Simulation summary

1. zinc blende GaSb (F-43m), H interstitial adjacent to a Te dopant on a Sb site: r²SCAN (remark: the host may rearrange around Te_Sb–H_i(0); the host may rearrange around H_i(-1)) E<sub>bind</sub> (Te<sub>Sb</sub> (q = +1) + H<sub>i</sub> (q = -1) → (Te<sub>Sb</sub>-H<sub>i</sub>) (q = 0), positive = bound) 0.72 eV
2. K<sub>2</sub>O<sub>3</sub>Pb (P6<sub>3</sub>/mcm), 300 K: r²SCAN frequency ω at which the normalized cumulative κ<sub>L</sub> reaches 50% 48 cm-1, frequency ω at which the normalized cumulative κ<sub>L</sub> reaches 90% 136 cm-1
3. La<sub>6</sub>P<sub>2</sub>Sb<sub>3</sub>Te (C2/m): r2SCAN+rVV10 perceptual lightness L* 64, redness (a*) 0.00, color parameter b* -4, chroma C* 4
4. Co<sub>2</sub>FeSi (Fm-3m): DFT-LDA (remark: doubtful: the average over energy may be far from the value at the Fermi level itself, and can even change the other way) D(E) averaged from about 0.2 eV below to about 0.2 eV above E<sub>F</sub> 1.409 states/eV per atom
5. LaMg5Pt2 (Immm): r²SCAN elastic constant C<sub>11</sub> 87.1 GPa, elastic constant C<sub>12</sub> 47.5 GPa, elastic constant C<sub>13</sub> 56.2 GPa, elastic constant C<sub>22</sub> 118 GPa, elastic constant C<sub>23</sub> 38.0 GPa, elastic constant C<sub>33</sub> 106 GPa
6. Cd<sub>3</sub>Co<sub>2</sub>La<sub>4</sub> (P2/m): r²SCAN number of electrons in occupied 4d states per Cd atom 9.9, occupied Cd 4d band center relative to the Fermi level -8.87 eV
7. ZrSiO4 (I41/amd), interstitial Si: r2SCAN with HSE06 band edges transition level ε(-2/-4) measured from the VBM 5.94 eV, transition level ε(-2/-4) measured down from the CBM 0.51 eV
8. C<sub>8</sub>H<sub>12</sub>O<sub>4</sub> (P-1), pressure: 8 GPa: HSE06+D3(BJ) computed VBM–CBM gap 4.79 eV
9. CuNi<sub>6</sub>Pt<sub>5</sub> (Immm): r²SCAN D<sub>calc</sub> 15 g/cm³
10. CaNi<sub>2</sub>Sn<sub>2</sub> (C2/m): r²SCAN modulus of elasticity in shear 19.9 GPa, E 54.9 GPa, Poisson ratio 0.38, D<sub>calc</sub> 6.49 g/cm³, bulk modulus under hydrostatic loading 75.4 GPa, universal anisotropic index 3.5
11. Sr2Pb2HoCu3O8 (P21/c): r2SCAN shifted to the HSE06 gap n(589 nm) at 3° from the a axis 2.44, refractive index along the b axis at 589 nm 2.69, refractive index n for 589 nm light polarised almost normal to the a–b plane 2.69
12. Y4Au3Cd (P4/mmm): PET-MAD-S 1.6 (machine-learned potential) atomic volume 23.9 Å³/atom
13. orthorhombic RbFeCl3·2H2O (Pcca): r2SCAN+U average electron effective mass 31.00 m_0
14. F<sub>2</sub>MoO<sub>2</sub> (Cmcm), 600 K: r2SCAN+rVV10 frequency ω at which the normalized cumulative κ<sub>L</sub> reaches 50% 118 cm-1, frequency ω at which the normalized cumulative κ<sub>L</sub> reaches 90% 912 cm-1
15. Cu<sub>4</sub>Ni<sub>3</sub>Zn (C2/m): r²SCAN E<sub>f</sub> -0.02 eV atom⁻¹
16. GdPtP (P-6m2): r²SCAN avg. Im ε<sub>inter</sub> for λ from 800 to 2500 nm 14
17. orthorhombic Ge<sub>5</sub>Y<sub>3</sub>: r²SCAN bulk modulus 78 GPa
18. Co2Cu5Ni5 (C2/m): SevenNet-0 (machine-learned potential) atomic volume 11.3 Å³/atom
19. NdRh2P2 (P4/nmm): r²SCAN reflectance at a wavelength of 450 nm 42 %, reflectance at a wavelength of 550 nm 46 %, reflectance at a wavelength of 633 nm 49 %, reflectance at a wavelength of 650 nm 49 %
20. NaBa3RuO6 (R-3c): r²SCAN root-mean-square displacement of oxygen along the c axis at 298 K 0.086 Å, rms displacement of O perpendicular to c at 298 K 0.090 Å
21. NiAu (P4/nmm): LDA+SOC magnetic moment 0.23 μ_B/atom
22. AgAuF4 (I4/mcm): r²SCAN modulus of elasticity in shear 15.5 GPa, E 42.3 GPa, Poisson ratio 0.36, D<sub>calc</sub> 7.17 g/cm³, bulk modulus under hydrostatic loading 51.6 GPa, universal anisotropic index 0.28
23. Hf<sub>2</sub>N<sub>3</sub>Sc(20-23) slab (P6<sub>3</sub>mc): r²SCAN E<sub>surf</sub> 2.26 J m⁻²
24. P<sub>2</sub>S<sub>6</sub>Sr<sub>2</sub>(010) slab (P2<sub>1</sub>/c), outermost layer S, subsurface S, from the bulk band edges: r²SCAN surface electron affinity 2.88 eV